Simulation summary

- LiY2AlO [P4/mmm, tetragonal]: DFT (r2SCAN) colour CIELAB (L*) 72, colour CIELAB (a*) 1, colour CIELAB (b*) 5, colour CIELAB (C*) 5
- La2Rh4PtSb3 [P-4m2, tetragonal]: DFT (r2SCAN) colour CIELAB (L*) 75, colour CIELAB (a*) 2, colour CIELAB (b*) 4, colour CIELAB (C*) 4
- ZrNi2Ge3 [I4/mmm, tetragonal]: DFT (r2SCAN) colour CIELAB (L*) 78, colour CIELAB (a*) 3, colour CIELAB (b*) -1, colour CIELAB (C*) 3
- ScWSi [Pnma, orthorhombic]: DFT (r2SCAN) colour CIELAB (L*) 76, colour CIELAB (a*) 0.00, colour CIELAB (b*) 2, colour CIELAB (C*) 2
- Eu2Os3B5 [C2, monoclinic]: DFT (r2SCAN) colour CIELAB (L*) 70, colour CIELAB (a*) 1, colour CIELAB (b*) 0.00, colour CIELAB (C*) 1
- SmZnGa [P63/mmc, hexagonal]: DFT (r2SCAN) colour CIELAB (L*) 71, colour CIELAB (a*) 3, colour CIELAB (b*) 7, colour CIELAB (C*) 7
- Hf3Zr4 [P63/m]: DFT (r2SCAN) colour CIELAB (L*) 83, colour CIELAB (a*) -2, colour CIELAB (b*) 2, colour CIELAB (C*) 3
- La2NiRhZn4 [Amm2]: DFT (r2SCAN) colour CIELAB (L*) 78, colour CIELAB (a*) -2, colour CIELAB (b*) -1, colour CIELAB (C*) 2
- Sc2RhGa2 [P4/mbm, tetragonal]: DFT (r2SCAN) colour CIELAB (L*) 76, colour CIELAB (a*) 0.00, colour CIELAB (b*) 2, colour CIELAB (C*) 2
- Au2Ga2Sn [P63/mmc]: DFT (r2SCAN) colour CIELAB (L*) 90, colour CIELAB (a*) 0.00, colour CIELAB (b*) -1, colour CIELAB (C*) 1
- Ca3PtIn5 [P-62m, hexagonal]: DFT (r2SCAN) colour CIELAB (L*) 86, colour CIELAB (a*) -4, colour CIELAB (b*) 7, colour CIELAB (C*) 8
- ScCo4Sn2Ge4 [I-42m, tetragonal]: DFT (r2SCAN) colour CIELAB (L*) 77, colour CIELAB (a*) -1, colour CIELAB (b*) 3, colour CIELAB (C*) 3